First-principles data

K4Li4Te3Se (Pm) was studied in PET-OMAD-S (machine-learned potential), where its unit cell volume equals 321.7 Å³ and its number of atoms in the cell equals 12.

tetragonal Al1 B1 P2 (No. 115) was studied in DFT-PBEsol, where its unit cell volume equals 62.82 Å³, its number of formula units Z equals 1 and its volume per atom equals 15.71 Å³.

Within DFT (r2SCAN), tetragonal Ge1 Mg1 S4 Tl2 (No. 121) is found to have a unit cell volume of 394.2 Å³ and a number of formula units Z of 2.

Within r2SCAN+rVV10, HfTiTe6 (Pm) is found to have a unit cell volume of 226.1 Å³, a number of formula units Z of 1 and a volume per atom of 28.26 Å³.